{"compound": "Cd3HgZn2Te6", "space_group": "P3m1", "method": "PBE", "unit-cell volume [Å³]": 405.6, "number of formula units Z": 1}